We ran GFN1-xTB (tight binding) on GeSi3 [P-4m2, #115] and found that its cell volume V is 90.21 Å³ and its number of formula units Z is 1.
We ran MACE-MPA-0 (machine-learned potential) on MgGeAsP [I212121, #24] and found that its cell volume V (16 atoms) is 380.9 Å³.
We ran DFT (r2SCAN) on Ce8MnS17 (cerium manganese sulfide) [C2/m, #12] and found that its cell volume V is 1182 Å³, its number of formula units Z is 2 and its volume per atom is 22.73 Å³.
We ran r²SCAN+rVV10 on Pd2Te3S [P-3m1, #164] and found that its cell volume V (12 atoms) is 271.3 Å³.
We ran r²SCAN0 on CaCdO2 (calcium cadmium oxide) [P4/mmm, #123] and found that its cell volume V (4 atoms) is 52.52 Å³ and its volume per atom is 13.13 Å³.
When IrNiSb (iridium nickel antimonide) [P4/nmm, #129] is calculated with DFT (PBEsol), the cell volume V (6 atoms) is 91.50 Å³.
We ran r²SCAN+U on manganese titanate [R3c, #161] and found that its cell volume V (hexagonal axes) is 323.1 Å³ and its number of formula units Z is 6.
When Ca2AlTaO6 (calcium aluminum tantalum oxide) [P21/c, #14] is calculated with r²SCANh, the cell volume V is 220.0 Å³ and the number of formula units Z is 2.
We ran DFT-LDA on zirconium titanate [Pc, #7] and found that its cell volume V is 126.4 Å³, its number of atoms in the cell is 12 and its volume per atom is 10.53 Å³.
When Al2PAs [P3m1] is calculated with DFT-LDA, the cell volume V is 85.11 Å³ and the number of formula units Z is 1.
We ran BLYP on bismuth copper oxyselenide [P4/nmm, #129] and found that its cell volume V is 152.9 Å³ and its number of atoms in the cell is 8.
We ran PET-OMAD-S (machine-learned potential) on CdZnTe2 [P3m1] and found that its cell volume V is 124.3 Å³ and its number of atoms in the cell is 4.
We ran PET-OMat-S (machine-learned potential) on BaZrIr6Si4 (barium zirconium iridium silicide) [P6/mmm, #191] and found that its cell volume V is 202.0 Å³ and its number of formula units Z is 1.
We ran DFT (r2SCAN) on Pd4Zn3Al intermetallic [I4/mmm, #139] and found that its cell volume V is 223.7 Å³, its number of formula units Z is 2 and its volume per atom is 13.98 Å³.
We ran DFT (r2SCAN) on MgZn2Sb2 [P-3m1] and found that its cell volume V (Z = 1) is 117.2 Å³ and its volume per atom is 23.45 Å³.
When PbFCl-type NdSeF is calculated with DFT (r2SCAN), the cell volume V (Z = 2) is 116.9 Å³ and the volume per atom is 19.49 Å³.
We ran r²SCAN+rVV10 on KNaCu6S4 (potassium sodium copper sulfide) [C2/m, #12] and found that its cell volume V is 799.7 Å³ and its number of atoms in the cell is 48.
When HfCl2IBr [Pc, #7] is calculated with PET-OMat-S+D3(BJ) (machine-learned potential), the cell volume V (10 atoms) is 326.1 Å³.
When Sr3La2As4 (strontium lanthanum arsenide) [C2/m, #12] is calculated with DFT (r2SCAN), the cell volume V (Z = 8) is 2324 Å³.
We ran PBE+D3 on L12 In3Yb and found that its cell volume V is 96.12 Å³ and its number of formula units Z is 1.
When BiBa2TlAsF5 [P3m1, #156] is calculated with rev-vdW-DF2, the cell volume V (10 atoms) is 239.2 Å³ and the volume per atom is 23.92 Å³.
When GeSiCSn [R3m, #160] is calculated with DFT (PBEsol), the cell volume V (hexagonal axes) is 220.6 Å³ and the number of atoms in the cell is 12.
We ran rVV10 on MoSSe [Pmn21, #31] and found that its cell volume V is 243.8 Å³, its number of formula units Z is 4 and its volume per atom is 20.31 Å³.
We ran PET-MAD-S 1.6+D3(BJ) (machine-learned potential) on K3Cu2AgC6 [C2/m] and found that its cell volume V is 534.4 Å³, its number of formula units Z is 2 and its volume per atom is 22.27 Å³.
We ran DFT (PBEsol) on copper cadmium germanium selenide [Fmm2, #42] and found that its cell volume V (32 atoms) is 723.8 Å³.
When Ba6PtAg2 intermetallic [P21/c, #14] is calculated with DFT (r2SCAN), the cell volume V (18 atoms) is 825.8 Å³ and the volume per atom is 45.88 Å³.
When Mg2FeO3 (magnesium iron oxide) [P-1, #2] is calculated with r²SCAN+U, the cell volume V (6 atoms) is 57.72 Å³ and the volume per atom is 9.620 Å³.
When BaLa2Cl8 [C2/m] is calculated with AM05, the cell volume V (Z = 2) is 595.8 Å³.
We ran r²SCAN+U on Sc11CrW12O48 (scandium chromium tungsten oxide) [P2/m, #10] and found that its cell volume V (Z = 1) is 835.9 Å³ and its volume per atom is 11.61 Å³.
When Mn2FeCo intermetallic [R3m, #160] is calculated with DFT (PBEsol), the cell volume V (hexagonal axes, 12 atoms) is 121.8 Å³ and the volume per atom is 10.15 Å³.
When brucite (magnesium hydroxide) is calculated with vdW-DF-cx, the cell volume V (Z = 1) is 40.20 Å³.
When ZrAuGa intermetallic [P-6m2, #187] is calculated with DFT (PBEsol), the cell volume V (6 atoms) is 108.4 Å³ and the volume per atom is 18.06 Å³.